Simulation summary

- tetragonal Hf1 S2 Si1 Zr1 [P4/nmm]: r2SCAN meta-GGA volume 17.4 Å³ per atom
- trigonal Au1 Sb1 Sn1 [P3m1], neutral Sb-site vacancy, 27-atom cell, from the pure elements: r2SCAN+D3(BJ) (remark: doubtful: it includes the strain energy of another functional's geometry) defect formation energy 1.09 eV
- Zn3S2Se [P63mc], at 8 GPa: GGA-PBEsol change in volume -8.559 %
- hexagonal O22 Sn5 W8 [P6<sub>3</sub>/m]: r2SCAN+U shear modulus 41.0 GPa, Young's modulus 104 GPa, Poisson ratio 0.27, density 8.30 g/cm³, hydrostatic bulk modulus 72.7 GPa, universal anisotropy index 0.46
- C12H8FN2O2V [P-1]: r2SCAN+rVV10 mean Bader charge (N) -1.34 e, mean Bader charge (H) 0.11 e, mean Bader charge (V) 2.27 e, mean Bader charge (C) 0.17 e, mean Bader charge (O) -0.91 e, mean Bader charge (F) -0.69 e
- tetragonal Be1 P2 Si1 [I-42d], light: lamp, lifetime: 1, gap: HSE06, bands: semilocal: AMSET (on r2SCAN's bands) mobility of electrons in the cell 938.2 cm²/(V s), mobility of holes in the cell 443.1 cm²/(V s)
- orthorhombic Rh1 Sc1 Si1 [Pnma]: r2SCAN meta-GGA net moment 0.00 μB per atom
- trigonal ordered Ba<sub>0.75</sub>Ca<sub>0.25</sub>Zn<sub>2</sub> [P3m1]: r2SCAN meta-GGA wavelength (dip in reflectance) 450 nm, reflectance (dip in reflectance) 57 %
- orthorhombic Co1 Ni9 [Cmcm]: r2SCAN meta-GGA volume 10.6 Å³ per atom
- P6<sub>3</sub>/mmc Ti(0001) contact to P6<sub>3</sub>/mmc GaSe(0001): r2SCAN+rVV10 with HSE06 band edges (remark: this method failed a lab check: a barrier's change between two metals on one substrate) electron barrier 1.71 eV, hole barrier 0.0819 eV
- monoclinic H1 I1 O4 Zn1 [Cc]: r2SCAN+rVV10 electron mass (at 16° from [10−1]) 0.95 m_e, electron mass (at 23° from the normal to the bc plane) 2.1 m_e, electron mass (along b) 3.9 m_e
- rhombohedral Ag2 Ca4 Ga1 Zn1 [R-3m]: r2SCAN meta-GGA interband ε2 (3 eV) 7.6, interband ε2 (5 eV) 4.9
- orthorhombic Ir3 Pd1 Ti4 [Pmma]: r2SCAN meta-GGA states at Fermi level with spin-orbit coupling 0.83 per eV per atom
- LaGaSe2 [Pmn21]: MS-PBEl (remark: doubtful: it includes the strain energy of another functional's geometry) energy of formation -1.38 eV per atom
- (100) tetragonal ordered W<sub>0.75</sub>Mo<sub>0.25</sub> surface [P4/nmm], 9.4 Å film: HSE06 hybrid DFT (remark: doubtful: it includes the strain energy of another functional's geometry) surface energy 4.42 J/m²
- orthorhombic Ag1 Cu1 S4 Sn2 [Fmm2]: r2SCAN meta-GGA reflectance (450 nm) 24 %, reflectance (550 nm) 31 %, reflectance (633 nm) 35 %, reflectance (650 nm) 36 %
- cubic La3 O1 Y1 [Pm-3m]: r2SCAN+rVV10 energy of formation -1.25 eV per atom
- trigonal Ba3 S1 Se2 [P-3m1]: r2SCAN+rVV10 energy of formation -2.41 eV per atom
- amorphous Al<sub>0.6</sub>Hf<sub>0.4</sub>O<sub>1.03</sub>N<sub>0.44</sub> deposited on 4H-SiC: r2SCAN meta-GGA (remark: a learned potential made the glass) insulator density 6.05 g/cm³, insulator's optical permittivity 3.97
- Cu2VTeS3 [Cm], +0.75% biaxial strain in the (001) plane: HISS+SOC calculated band gap 0.00 eV
- trigonal Al2 Mg3 Pd4 [P-3m1], Ni replacing Pd (8-fold site), 1 in 16: HSE06 hybrid DFT density of states within about 0.4 eV of the Fermi level 0.320 states/eV per atom
- Ca2MnZrO6 [P21/c]: r2SCAN+U mean Bader basin volume (Ca) 11.5 Å³, mean Bader basin volume (Mn) 6.6 Å³, mean Bader basin volume (Zr) 9.8 Å³, mean Bader basin volume (O) 12.8 Å³
- monoclinic Nd1 O8 Rb1 W2 [C2/c]: r2SCAN meta-GGA highest polar longitudinal frequency 942 cm-1
- (110) orthorhombic Au1 Cs1 Te3 U1 surface [Cmcm], 12.5 Å film: GGA-PBEsol largest spin moment on one atom 2.072 μB
- orthorhombic O6 Sc1 Y3 [Cmc2<sub>1</sub>], Ni replacing Sc: r2SCAN with HSE06 band edges unpaired electrons (charge +2) 1, unpaired electrons (charge +1) 0.00, unpaired electrons (charge -1) 0.00, unpaired electrons (charge -2) 1, unpaired electrons (charge -3) 0.00
- monoclinic O7 W2 Y2 [C2/m]: r2SCAN+U bulk modulus 194 GPa
- orthorhombic In2 Mg1 Ni2 [Pmmn]: r2SCAN meta-GGA reflectance (450 nm) 47 %, reflectance (550 nm) 41 %, reflectance (633 nm) 58 %, reflectance (650 nm) 60 %
- ZrTi3C2 [P-3m1]: r2SCAN meta-GGA quadrupole coupling size (Ti) 10.5 MHz, highest NQR line (Ti) 2.19 MHz
- monoclinic Ca1 Mo1 O6 Sb1 [C2/c]: r2SCAN+U hole mass (at 7° from [10−1]) 5.5 m_e, hole mass (along b) 9.2 m_e, hole mass (at 28° from [101]) 18 m_e
- Co3Ag4Cu [P2/m], +0.5% biaxial strain in the (001) plane: GGA-PBEsol volume 13.9 Å³ per atom
- BaSr2S3 [P-3m1], at 600 K: r2SCAN+rVV10 median free path (heat carriers) 21 nm, median speed (heat carriers) 2.4 km/s, median lifetime (heat carriers) 8.8 ps
- ScMg2Zn6 [P6/mmm]: r2SCAN meta-GGA elastic constant (C11) 151 GPa, elastic constant (C12) 51.1 GPa, elastic constant (C13) 43.4 GPa, elastic constant (C33) 90.0 GPa, elastic constant (C44) 28.7 GPa